Calculated properties

formula & space group & functional & result \\
\hline
Rb2CaCl2I2 & I4/mmm & SevenNet-0 (machine-learned potential) & unit cell volume 552.0 Å³; number of atoms in the cell 14; volume per atom 39.43 Å³ \\
FeB$_2$ & R-3m & PET-OMat-S (machine-learned potential) & unit cell volume (hexagonal axes, 18 atoms) 135.6 Å³ \\
GeMoCSn & Pmm2 & DFT-PBE & unit cell volume 79.91 Å³; number of formula units Z 1; volume per atom 19.98 Å³ \\
BaLaNiRuO$_6$ & R3 & DFT-PBEsol & unit cell volume (hexagonal axes, 30 atoms) 364.2 Å³ \\
Pd$_3$SnSSe$_4$ & P3m1 & rev-vdW-DF2 & unit cell volume (9 atoms) 179.0 Å³ \\
Sn$_3$Mo$_3$C$_4$Ge$_2$ & P3m1 & r2SCAN+rVV10 & unit cell volume 197.8 Å³; number of formula units Z 1; volume per atom 16.48 Å³ \\
In2GaAlO6 & R3 & DFT-PBE & unit cell volume (hexagonal axes) 336.6 Å³; number of formula units Z 3 \\
MoRuNi2 & I4/mmm & DFT-PBEsol & unit cell volume (Z = 2) 98.31 Å³ \\
SrHg$_2$Sn$_2$ & P2$_1$/m & DFT-PBEsol & unit cell volume 277.5 Å³; number of atoms in the cell 10 \\
GeBi$_4$Te$_7$ & P-3m1 & rev-vdW-DF2 & unit cell volume (Z = 1) 400.2 Å³; volume per atom 33.35 Å³ \\
Cu4AlGa3Te8 & C2 & DFT (r2SCAN) & unit cell volume 875.6 Å³; number of formula units Z 2 \\
Mg$_3$Ag$_5$ & Cmmm & DFT (r2SCAN) & unit cell volume 284.0 Å³; number of formula units Z 2 \\
LaNiRhGe$_2$ & P4/nmm & DFT (r2SCAN) & unit cell volume 176.6 Å³; number of formula units Z 2; volume per atom 17.66 Å³ \\
Zr$_3$TiSe$_4$ & Fdd2 & DFT (r2SCAN) & unit cell volume 1241 Å³; number of formula units Z 8 \\
Zr$_3$O$_2$Se$_3$Te & Cm & rev-vdW-DF2 & unit cell volume (Z = 2) 432.8 Å³ \\
BC$_6$ & R-3m & DFT (r2SCAN) & unit cell volume (hexagonal axes) 249.5 Å³; number of formula units Z 6 \\